Simulation summary

With r2SCAN+SOC, we obtain for holes in ZnBeTe2 (P-4m2) a S (300 K, doping 1e+18 cm⁻³) of 374 μV K⁻¹, a S (300 K, doping 1e+19 cm⁻³) of 203 μV K⁻¹, a S (300 K, doping 1e+20 cm⁻³) of 98 μV K⁻¹ and a S (300 K, doping 1e+21 cm⁻³) of 29 μV K⁻¹. Calculations on Ga3MnNb2 (R-3m, no. 166) with r2SCAN+SOC yield a Nb orbital moment for magnetization along the a axis of -0.002 μB and a m_orb(Nb) for M ∥ [0.50 1 0.01] of -0.004 μB. With r2SCAN+rVV10, we obtain for Ga2BaI8 (C2/m, no. 12) a magnitude of C_Q(Ga) of 8.21 MHz and a highest NQR transition frequency for Ga of 4.70 MHz. Calculations on Cu2Mg2Ba3Sb4 (P-3m1, no. 164) with r2SCAN+SOC (remark: The undoped crystal's own electrons and holes change the coefficient by 10 μV/K or more up to 10¹⁹ per cm³ at 600 K and up to 10¹⁹ at 900 K, and the second set's often at heavier doping and lower temperature too. Those values hang on the gap, and on giving electrons and holes the same relaxation time. r2SCAN usually makes a gap too narrow. HSE06 gives these bands a gap of 0.56 eV) yield an intrinsic a-axis thermopower at 300 K of 304 μV K⁻¹, an intrinsic a-axis thermopower at 600 K of 113 μV K⁻¹, an intrinsic a-axis thermopower at 900 K of 60 μV K⁻¹, a thermoelectric power of the undoped crystal parallel to the c axis at 300 K of -248 μV K⁻¹, a thermoelectric power of the undoped crystal parallel to the c axis at 600 K of -206 μV K⁻¹ and a thermoelectric power of the undoped crystal parallel to the c axis at 900 K of -198 μV K⁻¹. With HSE06 hybrid DFT, we obtain for a neutral Mg monovacancy (V_{Mg}) (next to 3 Ge, 1 Ir, 4 Mg and 3 Pd) in PdIrMg4Ge2 (P-6m2, no. 187) (32-atom cell) a density of electronic states g(E) within roughly 0.4 eV on either side of the Fermi level of 0.194 states/eV per atom. Calculations on Fe20Ti3B6 (Fm-3m, no. 225) with r2SCAN meta-GGA yield a magnetic moment on the boron atom of -0.20 μB. Calculations on Mn2Na3SbO6 (C2/m, no. 12) with r2SCAN+U yield a Néel transition temperature of 29 K, a T_MF of 72 K, a Curie–Weiss temperature of -74 K, a magnon bandwidth of 7.4 meV and a maximum magnon velocity of 3.4 km s⁻¹. With r2SCAN meta-GGA, we obtain for TaNbRhAu (P4mm) a Re ε_r at 633 nm wavelength of 8.5 and an absorptive part ε_2 of the complex permittivity for 633 nm light of 25. Calculations on Y2CN2O2 (P-3m1) (+3% biaxial strain in the (0001) plane) with DFT (PBEsol) yield a lowest optical phonon frequency at Γ (imaginary shown as negative) of 121.6 1/cm, an average κ_L at 300 K of 5.548 W/mK, a κ_ph(300 K) perpendicular to the c axis of 6.237 W/mK, a κ_L along the c axis at 300 K of 4.170 W/mK and an average lattice thermal conductivity of the isotopically pure crystal at 300 K of 5.549 W/mK. Calculations on neutral Ca on the Cr site (Ca_{Cr}) in Cr2CaB6 (Immm, no. 71) (27-atom cell, from the pure elements) with DFT (PBEsol) yield a formation enthalpy of 5.36 eV. Calculations on Zn3BeSe2Te2 (Pmm2, no. 25) (at 3 GPa) with r2SCAN meta-GGA yield a distance from tellurium to the furthest atom in its first coordination sphere of 2.570 Å and a (V − V_0)/V_0 of -4.474 %. With r2SCAN meta-GGA, we obtain for Pd12CrSc3 (P4/mmm, no. 123) a net spin moment of 0.00 Bohr magnetons per atom.